r2SCAN+D3(BJ) gives 2H-tantalum(IV) selenide (No. 194) (shear strain of +3.38% between the [1-100] and [0001] directions) a lowest zone-center optical phonon frequency (negative if imaginary) of 16.06 cm-1. HSE06 gives bismuth oxyselenide (No. 139) (+3% equibiaxial strain in (100), other strain components zero) a lowest zone-center optical phonon frequency (negative if imaginary) of -66.44 cm-1. HSE06+D3(BJ) predicts that copper aluminium diselenide (No. 6) (under an applied pressure of 0.5 GPa) has a lowest zone-center optical phonon frequency (negative if imaginary) of 75.79 cm-1. r²SCAN gives Sr5CaMg2Ag4 intermetallic (No. 139) (at the lattice parameters of BaSr5Mg2Ag4) a lowest zone-center optical phonon frequency (negative if imaginary) of 34.64 cm-1. PBEsol+SOC gives Hf3Sn intermetallic (No. 221) a lowest zone-center optical phonon frequency (negative if imaginary) of 123.7 cm-1. PET-MAD-S 1.6 (machine-learned potential) predicts that CsAuF6 (R-3m) (-0.5% biaxial strain in the (0001) plane) has a lowest zone-center optical phonon frequency (negative if imaginary) of -59.95 cm-1. HSE06 gives BrIK2 (No. 166) a lowest zone-center optical phonon frequency (negative if imaginary) of 55.84 cm-1. PET-MAD-S 1.6 (machine-learned potential) gives Mg3CuAg2 (P4/mmm) a lowest zone-center optical phonon frequency (negative if imaginary) of 82.43 cm-1. PBEsol predicts that Cs2AuCdI (P4/nmm) has a lowest zone-center optical phonon frequency (negative if imaginary) of 10.16 cm-1. r²SCAN gives Nb5In3 (Cmmm) a lowest zone-center optical phonon frequency (negative if imaginary) of 107.0 cm-1. PBEsol predicts that Co4PtAl5 intermetallic (No. 123) (shear strain of +2.25% between the [110] and [001] directions) has a lowest zone-center optical phonon frequency (negative if imaginary) of 60.00 cm-1. PBEsol predicts that Ca6PtAg intermetallic (No. 38) (+2.25% uniaxial deformation along [010], cell otherwise fixed) has a lowest zone-center optical phonon frequency (negative if imaginary) of 55.58 cm-1. PET-OMat-S (machine-learned potential) predicts that Ti2SeS (Imma) (on the lattice of Zr2SeS) has a lowest zone-center optical phonon frequency (negative if imaginary) of -93.79 cm-1. PBEsol predicts that the molybdenum tin sulfide MoSnS4 (No. 82) has a lowest zone-center optical phonon frequency (negative if imaginary) of 18.18 cm-1. PET-OMAD-S (machine-learned potential) predicts that In3BP3Sb (P3m1) (on the lattice of Ga3BP3Sb) has a lowest zone-center optical phonon frequency (negative if imaginary) of -52.87 cm-1. PET-OMat-S (machine-learned potential) gives spinel magnesium orthogermanate (under an applied pressure of 3 GPa) a lowest zone-center optical phonon frequency (negative if imaginary) of 199.9 cm-1, a directionally averaged lattice thermal conductivity κ_L at 300 K of 34.45 W/(m·K) and an average lattice thermal conductivity of the isotopically pure crystal at 300 K of 36.10 W/(m·K). r2SCAN+D3(BJ) predicts that C50H60N4S2 (No. 2) (under an applied pressure of 4 GPa) has a lowest zone-center optical phonon frequency (negative if imaginary) of 43.49 cm-1. MACE-MPA-0 (machine-learned potential) predicts that Al4AsP3 (No. 115) (biaxially strained by +2% in the (001) plane) has a lowest zone-center optical phonon frequency (negative if imaginary) of 106.2 cm-1. HISS predicts that Ag2CdSeSiTe3 (No. 8) (biaxially strained by -1.2% in the (100) plane) has a lowest zone-center optical phonon frequency (negative if imaginary) of 33.23 cm-1. r²SCAN predicts that chalcostibite copper antimony disulphide (No. 62) (biaxially strained by -2.4% in the (001) plane) has a lowest zone-center optical phonon frequency (negative if imaginary) of 34.08 cm-1. PBEsol predicts that Hf3TaSn2 (P-3m1) has a lowest zone-center optical phonon frequency (negative if imaginary) of 65.79 cm-1. rVV10 predicts that CaTc2O8 (P-3m1) has a lowest zone-center optical phonon frequency (negative if imaginary) of 62.17 cm-1. HSE06 predicts that Y3Ru2In intermetallic (No. 123) (biaxially strained by -1% in the (110) plane) has a lowest zone-center optical phonon frequency (negative if imaginary) of 68.38 cm-1. PBEsol gives NbRhCo2 intermetallic (No. 123) a lowest zone-center optical phonon frequency (negative if imaginary) of 158.8 cm-1, an e-ph resistivity at 300 K (I ∥ ab) of 11.08 μΩ-cm, a phonon-induced electrical resistivity in the c direction at 300 K of 10.21 μΩ-cm, an electron-phonon coupling strength λ of 0.216 and an electronic mean free path at T = 300 K of 10.08 nm.